Formula; Symmetry; Case; Method; Remark; Result
ordered LaZnSi0.75Ge0.25; Imm2; -; r2SCAN; -; ΔEf -0.74 eV per atom
B1 Rh2 Y1; Cmcm; -; r2SCAN; -; "reflectivity at 450 nm 50 %; reflectivity at 550 nm 54 %; reflectivity at 633 nm 55 %; reflectivity at 650 nm 56 %"
Cd1 F9 K3 Mg2; P-3m1; -; r2SCAN; -; "in-plane (ab) electron effective mass 0.61 mₑ; me*[001] 0.69 mₑ"
Hf1 N1 Zr2; Immm; -; r2SCAN; -; "Bader volume averaged over Hf sites 22.3 Å3; Bader volume averaged over Zr sites 18.9 Å3; Bader volume averaged over N sites 12.4 Å3"
Ge2 O7 Sr1 Ti1; C2; at 300 K; r2SCAN; -; "frequency at which the normalised accumulated lattice thermal conductivity reaches 50% 74 1/cm; frequency at which the normalised accumulated lattice thermal conductivity reaches 90% 287 1/cm"
Nb11 W1; Immm; -; r2SCAN; -; "elastic constant C44 19.2 GPa; elastic constant C55 12.4 GPa; elastic constant C66 63.4 GPa"
Fe5SiAs; P4/mmm; -; LDA; -; magnetization M 1.15 μ_B/atom
Ca2 Cu1 F2 O10 Te4; P-1; -; r²SCAN+U; -; "mean net atomic charge of Ca from Bader analysis 1.65 e; mean net atomic charge of Cu from Bader analysis 1.22 e; mean net atomic charge of Te from Bader analysis 2.37 e; mean net atomic charge of O from Bader analysis -1.25 e; mean net atomic charge of F from Bader analysis -0.77 e"
La3 Mg1 O1; Pm-3m; -; r²SCAN+rVV10; -; "Bader volume averaged over La sites 30.1 Å3; Bader volume averaged over Mg sites 29.8 Å3; Bader volume averaged over O sites 12.6 Å3"
As1 Ca1 Cl1 Mg1; R-3m; at 6 GPa; LDA; without LO-TO splitting; highest optical phonon frequency at Γ 324 1/cm
sigma-Ni2P2O7; -; -; r²SCAN+U; -; "effective mass of holes at 13° to the a-axis 5.1 mₑ; hole effective mass at 13° from the normal to the ab plane 12 mₑ; hole mass along the b-axis 20 mₑ"
α-Al2O3; R-3c; C on Al's site next to Ca on Al's site; HSE06; "C_Al–Ca_Al(-4) has rearranged away from the named sites; the host may rearrange around C_Al–Ca_Al(-4); C_Al–Ca_Al(-4) may not be converged"; "metastable transition level (−5/−4) above Ev 7.50 eV; metastable transition level (−5/−4) below Ec 0.60 eV"